Calculated properties

We ran r2SCAN+rVV10 on Co2Cs2PtSe4 (Fmmm, no. 69) and found that its unit cell volume (Z = 4) is 965.2 Å³ and its volume per atom is 26.81 Å³.
We ran PBE on CSi2 (Imm2, no. 44) and found that its unit cell volume is 156.7 Å³ and its number of formula units Z is 4.
When Ti2Co3Al (R-3m) is calculated with WC, the unit cell volume (hexagonal axes, 18 atoms) is 225.2 Å³ and the volume per atom is 12.51 Å³.
We ran HSEsol on BaGe2S5 (Cm, no. 8) and found that its unit cell volume (16 atoms) is 383.2 Å³.
We ran HSE06 on CuSbSiTe4 (I-4) and found that its unit-cell volume is 474.3 Å³, its number of atoms in the cell is 14 and its volume per atom is 33.88 Å³.
We ran r2SCAN on TiTaAl2 (I4/mmm) and found that its conventional cell volume is 129.7 Å³ and its number of formula units Z is 2.
We ran r2SCAN on MnSn (P63/mmc, no. 194) and found that its conventional cell volume is 83.16 Å³ and its number of formula units Z is 2.
We ran r2SCAN on CaCdHP (P63mc, no. 186) and found that its unit-cell volume (Z = 2) is 152.7 Å³.